Simulation summary

## Sr₃Au₂Ga₄ in C2/m, no. 12
DFT-r2SCAN results
interband ε2 (3 eV): 3.6
interband ε2 (5 eV): 5.1

## La₃MgN in Cmmm, no. 65
r2SCAN+rVV10 results
unscreened plasma energy of free electrons: 2.93 eV
least unscreened plasma energy over polarisations: 2.47 eV
lowest plasmon: 10.92 eV
plasmonic quality −ε1/ε2 at 633 nm: 0.53
sunlight absorbed by an opaque piece: 41 %
daylight through a 10 nm film: 36 %

## K₂RhAgH₆ in P3̄m1, no. 164
DFT-r2SCAN results
field gradient Vzz (K): 2.55 ×10²¹ V/m²
field gradient's asymmetry (K): 0.00
quadrupole coupling size (K): 3.72 MHz
highest NQR line (K): 1.86 MHz
field gradient Vzz (Rh): 3.69 ×10²¹ V/m²
field gradient's asymmetry (Rh): 0.00

## Au3AsSe4 in I-42m
DFT-r2SCAN results
formation energy: 0.1 eV per atom